With r²SCAN+rVV10, we obtain for orthorhombic C₅H₄NI (Fdd2, no. 43) a band gap pressure coefficient of -136 meV/GPa, a calculated bandgap volume deformation potential αV of 1.36 eV, a calculated derivative of the smallest direct gap with respect to ln V of 1.42 eV and a bulk modulus (K) of 10.0 GPa.

With DFT (r2SCAN), we obtain for triclinic Cu₃(SeO₃)₂Cl₂ (P1̄, no. 2) a band gap pressure coefficient of -37.8 meV/GPa, a calculated bandgap volume deformation potential αV of 1.07 eV, a calculated derivative of the smallest direct gap with respect to ln V of 0.77 eV, a volume dependence of the magnetic moment, ∂ln m/∂ln V of 0.07 and a bulk modulus (K) of 28.2 GPa.

With DFT (r2SCAN), we obtain for orthorhombic Ga₂GeO₅ (Cmcm, no. 63) a band gap pressure coefficient of 52.5 meV/GPa, a calculated bandgap volume deformation potential αV of -10.9 eV, a calculated derivative of the smallest direct gap with respect to ln V of -11.5 eV and a bulk modulus (K) of 208 GPa.

Calculations on Sr6FeN5 (P63/mcm) with DFT (r2SCAN) yield a band gap pressure coefficient of 3.0 meV/GPa, a calculated bandgap volume deformation potential αV of -0.20 eV, a volume dependence of the magnetic moment, ∂ln m/∂ln V of 0.20 and a bulk modulus (K) of 67.9 GPa.

Calculations on monoclinic Tl₂AgVS₄ (C2/c, no. 15) with r²SCAN+rVV10 yield a band gap pressure coefficient of -49.8 meV/GPa, a calculated bandgap volume deformation potential αV of 1.21 eV, a calculated derivative of the smallest direct gap with respect to ln V of 1.26 eV and a bulk modulus (K) of 24.3 GPa.

Calculations on rhombohedral barium hexafluoropalladate(IV) (BaPdF₆) (R3̄, no. 148) with DFT (r2SCAN) yield a band gap pressure coefficient of -24.0 meV/GPa, a calculated bandgap volume deformation potential αV of 0.56 eV, a calculated derivative of the smallest direct gap with respect to ln V of 0.35 eV and a bulk modulus (K) of 23.2 GPa.

With r²SCAN+U, we obtain for triclinic Fe₃F₈·2H₂O (P1̄, no. 2) a band gap pressure coefficient of -40.2 meV/GPa, a calculated bandgap volume deformation potential αV of 1.89 eV, a calculated derivative of the smallest direct gap with respect to ln V of 1.78 eV, a volume dependence of the magnetic moment, ∂ln m/∂ln V of 0.02 and a bulk modulus (K) of 47.0 GPa.

With r²SCAN+rVV10, we obtain for C9H14Br2N4 (P21/m) a band gap pressure coefficient of -52.7 meV/GPa, a calculated bandgap volume deformation potential αV of 0.68 eV, a calculated derivative of the smallest direct gap with respect to ln V of 0.68 eV and a bulk modulus (K) of 13.0 GPa.

Calculations on phenacite-type dilithium tungstate with DFT (r2SCAN) yield a band gap pressure coefficient of -10.6 meV/GPa, a calculated bandgap volume deformation potential αV of 0.49 eV, a calculated derivative of the smallest direct gap with respect to ln V of 0.48 eV and a bulk modulus (K) of 46.5 GPa.

With r²SCAN+rVV10, we obtain for tetragonal SrSn₃Te₄ (P4/mmm, no. 123) a band gap pressure coefficient of -61.9 meV/GPa, a calculated bandgap volume deformation potential αV of 2.69 eV, a calculated derivative of the smallest direct gap with respect to ln V of 2.69 eV and a bulk modulus (K) of 43.4 GPa.

With DFT (r2SCAN), we obtain for tetragonal Ba₃Ti₂O₇ (I4/mmm, no. 139) a band gap pressure coefficient of 15.4 meV/GPa, a calculated bandgap volume deformation potential αV of -1.99 eV, a calculated derivative of the smallest direct gap with respect to ln V of -1.03 eV and a bulk modulus (K) of 129 GPa.

Calculations on CrP5O15 (Pc) with r²SCAN+U+rVV10 yield a band gap pressure coefficient of -118 meV/GPa, a calculated bandgap volume deformation potential αV of 1.18 eV, a calculated derivative of the smallest direct gap with respect to ln V of 1.09 eV, a volume dependence of the magnetic moment, ∂ln m/∂ln V of 0.25 and a bulk modulus (K) of 10.0 GPa.

With DFT (r2SCAN), we obtain for triclinic Ag₅(BF₄)₂F₄ (P1̄, no. 2) a band gap pressure coefficient of -17.1 meV/GPa, a calculated bandgap volume deformation potential αV of 0.68 eV, a calculated derivative of the smallest direct gap with respect to ln V of 0.70 eV, a volume dependence of the magnetic moment, ∂ln m/∂ln V of 0.25 and a bulk modulus (K) of 39.9 GPa.

Calculations on monoclinic HfTeS₄ (C2/m, no. 12) with r²SCAN+rVV10 yield a band gap pressure coefficient of -70.8 meV/GPa, a calculated bandgap volume deformation potential αV of 1.84 eV, a calculated derivative of the smallest direct gap with respect to ln V of 1.64 eV and a bulk modulus (K) of 26.1 GPa.

Calculations on triclinic C₃₀H₂₂Cl₄CuN₈O₄ (P1̄, no. 2) with r²SCAN+rVV10 yield a band gap pressure coefficient of -76.5 meV/GPa, a calculated bandgap volume deformation potential αV of 0.95 eV, a calculated derivative of the smallest direct gap with respect to ln V of 1.56 eV and a bulk modulus (K) of 12.5 GPa.

With DFT (r2SCAN), we obtain for monoclinic Ag₂Mg(SeO₃)₂ (C2/m, no. 12) a band gap pressure coefficient of 26.3 meV/GPa, a calculated bandgap volume deformation potential αV of -1.94 eV, a calculated derivative of the smallest direct gap with respect to ln V of -1.94 eV and a bulk modulus (K) of 73.9 GPa.

With r²SCAN+U, we obtain for trigonal Ba₃MnSn₂O₉ (P3̄m1, no. 164) a band gap pressure coefficient of 49.9 meV/GPa, a calculated bandgap volume deformation potential αV of -7.99 eV, a calculated derivative of the smallest direct gap with respect to ln V of -8.00 eV, a volume dependence of the magnetic moment, ∂ln m/∂ln V of 0.75 and a bulk modulus (K) of 160 GPa.

With r²SCAN+U, we obtain for monoclinic La₂NiGeO₆ (P2₁/c, no. 14) a band gap pressure coefficient of 6.7 meV/GPa, a calculated bandgap volume deformation potential αV of -1.12 eV, a calculated derivative of the smallest direct gap with respect to ln V of -1.10 eV, a volume dependence of the magnetic moment, ∂ln m/∂ln V of 0.03 and a bulk modulus (K) of 167 GPa.

With DFT (r2SCAN), we obtain for orthorhombic Gd₂(CN₂)NBr (Cmmm, no. 65) a band gap pressure coefficient of 2.3 meV/GPa, a calculated bandgap volume deformation potential αV of -0.20 eV, a calculated derivative of the smallest direct gap with respect to ln V of -0.20 eV, a volume dependence of the magnetic moment, ∂ln m/∂ln V of 0.02 and a bulk modulus (K) of 87.8 GPa.

With DFT (r2SCAN), we obtain for monoclinic CsSmP₄O₁₂ (P2₁/c, no. 14) (remark: 4f levels left out) a band gap pressure coefficient of 79.6 meV/GPa, a calculated bandgap volume deformation potential αV of -4.65 eV, a calculated derivative of the smallest direct gap with respect to ln V of -4.73 eV and a bulk modulus (K) of 58.5 GPa.

Calculations on monoclinic Sr₂LuBiO₆ (P2₁/c, no. 14) with DFT (r2SCAN) yield a band gap pressure coefficient of 41.8 meV/GPa, a calculated bandgap volume deformation potential αV of -5.65 eV, a calculated derivative of the smallest direct gap with respect to ln V of -5.81 eV and a bulk modulus (K) of 135 GPa.

Calculations on monoclinic K₃AlSe₃ (P2₁/c, no. 14) with r²SCAN+rVV10 yield a band gap pressure coefficient of 171 meV/GPa, a calculated bandgap volume deformation potential αV of -3.50 eV, a calculated derivative of the smallest direct gap with respect to ln V of -3.75 eV and a bulk modulus (K) of 20.4 GPa.

Calculations on orthorhombic Ba₂YFeO₅ (Cmc2₁, no. 36) with r²SCAN+U yield a band gap pressure coefficient of -7.3 meV/GPa, a calculated bandgap volume deformation potential αV of 0.53 eV, a volume dependence of the magnetic moment, ∂ln m/∂ln V of 0.05 and a bulk modulus (K) of 71.8 GPa.

With DFT (r2SCAN), we obtain for tetragonal RbAuO (I4/mmm, no. 139) a band gap pressure coefficient of 20.3 meV/GPa, a calculated bandgap volume deformation potential αV of -0.62 eV, a calculated derivative of the smallest direct gap with respect to ln V of -0.93 eV and a bulk modulus (K) of 30.7 GPa.

With r²SCAN+rVV10, we obtain for orthorhombic CsNd₂Ag₃Te₅ (Cmcm, no. 63) (remark: 4f levels left out) a band gap pressure coefficient of -74.7 meV/GPa, a calculated bandgap volume deformation potential αV of 2.72 eV, a calculated derivative of the smallest direct gap with respect to ln V of 1.88 eV and a bulk modulus (K) of 36.5 GPa.

Calculations on C15H8ClNO2 (P-1) with r²SCAN+rVV10 yield a band gap pressure coefficient of -37.9 meV/GPa, a calculated bandgap volume deformation potential αV of 0.48 eV, a calculated derivative of the smallest direct gap with respect to ln V of 0.42 eV and a bulk modulus (K) of 12.5 GPa.

With DFT (r2SCAN), we obtain for HgBeO2 (I-42d) a band gap pressure coefficient of 7.8 meV/GPa, a calculated bandgap volume deformation potential αV of -1.15 eV, a calculated derivative of the smallest direct gap with respect to ln V of -1.45 eV and a bulk modulus (K) of 149 GPa.

With DFT (r2SCAN), we obtain for SiP2O7 (P63/m) a band gap pressure coefficient of 78.7 meV/GPa, a calculated bandgap volume deformation potential αV of -6.71 eV, a calculated derivative of the smallest direct gap with respect to ln V of -6.71 eV and a bulk modulus (K) of 85.3 GPa.

With DFT (r2SCAN), we obtain for monoclinic Sr₅CaO₆ (C2/m, no. 12) a band gap pressure coefficient of -4.2 meV/GPa, a calculated bandgap volume deformation potential αV of 0.40 eV, a calculated derivative of the smallest direct gap with respect to ln V of 1.11 eV and a bulk modulus (K) of 96.4 GPa.

Calculations on triclinic ZnNi₉O₁₀ (P1̄, no. 2) with r²SCAN+U yield a band gap pressure coefficient of 27.1 meV/GPa, a calculated bandgap volume deformation potential αV of -5.71 eV, a volume dependence of the magnetic moment, ∂ln m/∂ln V of 0.12 and a bulk modulus (K) of 211 GPa.

With r²SCAN+rVV10, we obtain for triclinic BiAlBr₆ (P1̄, no. 2) a band gap pressure coefficient of 28.1 meV/GPa, a calculated bandgap volume deformation potential αV of -0.35 eV, a calculated derivative of the smallest direct gap with respect to ln V of -0.35 eV and a bulk modulus (K) of 12.5 GPa.

With r²SCAN+rVV10, we obtain for monoclinic C₃H₅N₃S (P2₁/c, no. 14) a band gap pressure coefficient of -188 meV/GPa, a calculated bandgap volume deformation potential αV of 2.10 eV, a calculated derivative of the smallest direct gap with respect to ln V of 2.06 eV and a bulk modulus (K) of 11.2 GPa.